DFT results

Compound & Symmetry & System & Theory & Remark & Largest Rh–ligand distance in the first coordination shell [Å] & Volume strain ε$_{V}$ [%] \\
\hline
RhMnNi$_{2}$Se$_{8}$ & C2/m & at p = 1 GPa & r2SCAN+rVV10 & not the ground state & 2.468 & -1.951 \\